{"formula": "Cr6CN2", "sg": "No. 162", "case": "dilute point defect La_Cr", "xc": "r2SCAN", "remark": "with a chemical potential of 0.0 eV for the replaced atom", "heat of solution with respect to the pure elemental solute [eV]": 2.99}
{"formula": "alpha-Zr5Si4", "case": "dilute point defect B_Si", "xc": "r2SCAN", "remark": "with a chemical potential of -1.24 eV for the replaced atom", "heat of solution with respect to the pure elemental solute [eV]": 0.21}
{"formula": "Al3TiN4", "sg": "Pm-3m", "case": "dilute B solute on N's site", "xc": "r2SCAN", "remark": "with a chemical potential of -2.84 eV for the replaced atom", "heat of solution with respect to the pure elemental solute [eV]": 0.44}
{"formula": "B2 ruthenium monoaluminide", "case": "dilute Rh solute", "xc": "r2SCAN", "remark": "it replaces Ru; with a chemical potential of -0.44 eV for the replaced atom", "heat of solution with respect to the pure elemental solute [eV]": -1.52}
{"formula": "θ-copper dialuminide", "sg": "No. 140", "case": "dilute Co solute", "xc": "r2SCAN", "remark": "it replaces Cu; with a chemical potential of -0.48 eV for the replaced atom", "heat of solution with respect to the pure elemental solute [eV]": -0.93}
{"formula": "Y8Si11", "sg": "No. 44", "case": "dilute Ga solute", "xc": "r2SCAN", "remark": "it replaces Si; with a chemical potential of -0.2 eV for the replaced atom", "heat of solution with respect to the pure elemental solute [eV]": -0.33}
{"formula": "FeAl", "sg": "P4/mmm", "case": "dilute Sn solute", "xc": "r2SCAN", "remark": "it replaces Al; with a chemical potential of -0.29 eV for the replaced atom", "heat of solution with respect to the pure elemental solute [eV]": 1.15}
{"formula": "Cr3PdN", "sg": "P-4m2", "case": "dilute Al solute", "xc": "r2SCAN", "remark": "it replaces Cr; with a chemical potential of 0.0 eV for the replaced atom", "heat of solution with respect to the pure elemental solute [eV]": -0.82}
{"formula": "pyrochlore iridate Y2Ir2O7", "case": "dilute Sn solute", "xc": "r2SCAN", "remark": "it replaces Ir; with a chemical potential of -0.79 eV for the replaced atom", "heat of solution with respect to the pure elemental solute [eV]": -3.45}
{"formula": "NiBi3", "sg": "No. 62", "case": "dilute Au solute", "xc": "r2SCAN+rVV10", "remark": "it replaces Bi; with a chemical potential of 0.0 eV for the replaced atom", "heat of solution with respect to the pure elemental solute [eV]": 0.23}
{"formula": "L10 MnIr", "case": "dilute Au solute", "xc": "r2SCAN", "remark": "it replaces Ir; with a chemical potential of -0.66 eV for the replaced atom", "heat of solution with respect to the pure elemental solute [eV]": -0.01}
{"formula": "Ta4N5", "sg": "No. 87", "case": "dilute Al solute", "xc": "r2SCAN", "remark": "it replaces Ta; with a chemical potential of -1.7 eV for the replaced atom", "heat of solution with respect to the pure elemental solute [eV]": -1.28}
{"formula": "Zr3Zn3N", "sg": "No. 227", "case": "dilute point defect O_N", "xc": "r2SCAN", "remark": "with a chemical potential of -3.9 eV for the replaced atom", "heat of solution with respect to the pure elemental solute [eV]": -5.55}
{"formula": "type-I clathrate Ba4Si23", "case": "dilute P solute", "xc": "r2SCAN", "remark": "it replaces Si; with a chemical potential of 0.0 eV for the replaced atom", "heat of solution with respect to the pure elemental solute [eV]": -0.29}
{"formula": "Zr6CoGa2", "sg": "P-62m", "case": "dilute P solute", "xc": "r2SCAN", "remark": "it replaces Co; with a chemical potential of -0.64 eV for the replaced atom", "heat of solution with respect to the pure elemental solute [eV]": -3.38}
{"formula": "La3Ni3Zn", "sg": "No. 63", "case": "dilute Mn solute", "xc": "r2SCAN", "remark": "it replaces Zn; with a chemical potential of -0.55 eV for the replaced atom", "heat of solution with respect to the pure elemental solute [eV]": 0.14}
{"formula": "Hf6CO", "sg": "No. 163", "case": "dilute Co solute", "xc": "r2SCAN", "remark": "it replaces O; with a chemical potential of -5.67 eV for the replaced atom", "heat of solution with respect to the pure elemental solute [eV]": 1.32}
{"formula": "Sc5Ge3", "sg": "P63/mcm", "case": "dilute Si solute", "xc": "r2SCAN", "remark": "it replaces Ge; with a chemical potential of -2.45 eV for the replaced atom", "heat of solution with respect to the pure elemental solute [eV]": -2.16}
{"formula": "bcc calcium metal", "case": "dilute Al solute", "xc": "r2SCAN", "remark": "it replaces Ca", "heat of solution with respect to the pure elemental solute [eV]": 0.02, "solution energy at the solubility limit [eV]": 0.70, "relaxation volume ΔV_rel [Å³ per solute atom]": -43.3}
{"formula": "ZrNi2Zn20", "sg": "Fd-3m", "case": "dilute Mn solute", "xc": "r2SCAN", "remark": "it replaces Ni; with a chemical potential of -1.3 eV for the replaced atom", "heat of solution with respect to the pure elemental solute [eV]": -0.37}
{"formula": "B2 ScAu", "case": "dilute Fe solute", "xc": "r2SCAN", "remark": "it replaces Au; with a chemical potential of -1.28 eV for the replaced atom", "heat of solution with respect to the pure elemental solute [eV]": 0.54}
{"formula": "tungsten hemicarbide", "sg": "No. 60", "case": "dilute point defect F_C", "xc": "r2SCAN", "remark": "with a chemical potential of -0.35 eV for the replaced atom", "heat of solution with respect to the pure elemental solute [eV]": 2.14}
{"formula": "MgAg2In", "sg": "No. 225", "case": "dilute Cu solute", "xc": "r2SCAN", "remark": "it replaces Ag; with a chemical potential of -0.16 eV for the replaced atom", "heat of solution with respect to the pure elemental solute [eV]": 0.09}
{"formula": "molybdenum monophosphide", "sg": "No. 187", "case": "dilute As solute", "xc": "r2SCAN", "remark": "it replaces P; with a chemical potential of -1.42 eV for the replaced atom", "heat of solution with respect to the pure elemental solute [eV]": -0.42}
{"formula": "3C-SrIrO3", "case": "dilute Al solute", "xc": "r2SCAN", "remark": "it replaces Ir; with a chemical potential of 0.0 eV for the replaced atom", "heat of solution with respect to the pure elemental solute [eV]": -6.51}
{"formula": "Ta3Al2C", "sg": "No. 213", "case": "dilute Si solute", "xc": "r2SCAN", "remark": "it replaces Al; with a chemical potential of -0.42 eV for the replaced atom", "heat of solution with respect to the pure elemental solute [eV]": -0.01}